Simulation summary

formula	space group	system	lab value	method	remark	result
Hg$_{4}$S$_{2}$Te$_{3}$Zn	R3m	-	-	PET-OMat-S (machine-learned potential)	without LO-TO splitting	maximum zone-center phonon frequency (no LO-TO splitting) 279 cm-1
C$_{6}$Si$_{5}$Sn	P31m	-	-	HISS	-	calculated direct band gap 3.772 eV
strontium nickel niobate	P$\bar{3}$m1	-	-	r2SCAN+U	-	elastic constant C$_{11}$ 273 GPa; elastic constant C$_{12}$ 101 GPa; elastic constant C$_{13}$ 101 GPa; elastic constant C$_{33}$ 279 GPa; elastic constant C$_{44}$ 84.8 GPa; elastic constant C$_{14}$ -1.6 GPa
AsCaLi	P6$_{3}$/mmc	on the lattice of LiSrAs	-	DFT-r2SCAN	-	calculated direct band gap 1.595 eV
As$_{4}$BeMgSi$_{2}$	I$\bar{4}$	-	-	DFT-r2SCAN	-	formation energy -0.32 eV atom⁻¹
P$_{6}$S$_{18}$Zn$_{4}$	C2/m	-	-	r2SCAN+SOC	-	intrinsic thermopower at 900 K 354 μV K⁻¹
Nb$_{3}$B$_{4}$(001) (Immm)/InTaO$_{4}$(010) (P2/c) stack	-	-	-	r2SCAN+rVV10	this method failed a lab check: work of separation	work of separation 3.05 J/m2
H$_{8}$N$_{8}$NaO$_{12}$Rh	Fm$\bar{3}$	-	-	DFT-HSE06	-	calculated direct band gap 4.56 eV; calculated band gap in the presence of spin-orbit coupling 4.47 eV
CaSO$_{4}$(100) (Cmcm)/InSe(0001) (P6$_{3}$/mmc) stack	-	-	-	r2SCAN+rVV10	-	work of separation 0.227 J/m2; shortest nearest-neighbor distance across the interface 3.14 Å; dipole-induced potential shift at the interface 0.0396 eV
aluminium nitride	-	boron dopant on an aluminum site complexed with a lithium dopant on an aluminum site	-	DFT-HSE06	the host may rearrange around B_Al–Li_Al(+2); shallow levels aren't counted	most positive stable net charge 2 e
iron orthovanadate	P$\bar{1}$	-	-	r2SCAN+U+rVV10	-	K/μ 1.86; longitudinal sound velocity 6.27 km s⁻¹; transverse acoustic velocity 3.51 km s⁻¹; mean sound speed 3.90 km s⁻¹; Debye temperature 513 K; minimum phonon thermal conductivity 1.4 W/m-K
BeGe$_{4}$Ni$_{11}$	I4$_{1}$/amd	-	-	DFT-r2SCAN	-	net spin moment 0.00 μ_B/atom
Zr15Ag2Hg2Sb	R-3c	-	-	r2SCAN+rVV10	-	net spin moment 0.00 μ_B/atom
CrB6H16	P-1	-	-	DFT-HSE06	-	calculated direct band gap 3.46 eV
GaLa$_{2}$N$_{3}$	C2/c	vacancy on the nitrogen sublattice, site 4e at 0 0.6 0.25	-	r2SCAN with HSE06 band edges	further charges may be stable	unpaired-spin count for q = +3 0.00; unpaired-spin count for q = +1 0.00; unpaired-spin count for q = 0 1
Sr3BiN	Pm-3m	at 600 K	-	r2SCAN+rVV10	-	cubic anharmonic force as a percentage of the harmonic force at classical thermal displacements 21; percentage contribution of four-phonon processes to the scattering of heat-carrying phonons 22; percentage of κ$_{lat}$ carried by phonon coherences 15
L12 TiAl3	Pm-3m	-2% uniaxial strain along [110]	unstrained TiAl3 (phase not stated): band gap = 0 eV (metallic, no gap)	DFT-HSE06	-	calculated bandgap 0.00 eV
Ga$_{2}$Rh$_{3}$Ta	P4/mmm	-	-	DFT-r2SCAN	-	interband ε$_{2}$ at 0.5 eV 17; interband ε$_{2}$ at 0.75 eV 18; interband ε$_{2}$ at 1 eV 23; interband ε$_{2}$ at 1.25 eV 28; interband ε$_{2}$ at 1.5 eV 27; interband ε$_{2}$ at 2 eV 23
Al$_{4}$As$_{4}$SZn	R3m	-	-	PET-OMat-S (machine-learned potential)	-	lowest Γ-point phonon frequency excluding acoustic modes (imaginary reported as negative) 51.02 cm-1
Pb3Pa2Se8	C2/m	-	-	r2SCAN shifted to the HSE06 gap+SOC	-	static index of refraction (electronic only) 2.96; optical permittivity ε$_{opt}$ 8.75; optical constant n at 589 nm 3.51; zero-frequency electronic birefringence Δn(0) 0.548; Δn(589 nm) 0.916; threshold energy for direct absorption of 1 per micrometer 1.78 eV
TlCoVS3	P21/m	-	-	DFT-r2SCAN	-	volume 20.6 Å3/atom
MgO$_{6}$TeZn$_{2}$	C2/c	conduction electrons	-	r2SCAN+SOC	-	900 K Seebeck coefficient when doped to 1e+18 carriers per cubic centimeter -492 μV K⁻¹; 900 K Seebeck coefficient when doped to 1e+19 carriers per cubic centimeter -297 μV K⁻¹; 900 K Seebeck coefficient when doped to 1e+20 carriers per cubic centimeter -125 μV K⁻¹
potassium mercuricyanide	Fd$\bar{3}$m	-	formation enthalpy = -32.2 kJ/mol, or -0.0303 eV/atom	PBE0	-	formation energy 0.02 eV atom⁻¹
BeCd$_{3}$SeTe$_{3}$	Amm2	-	-	AM05+U	-	calculated bandgap 0.92 eV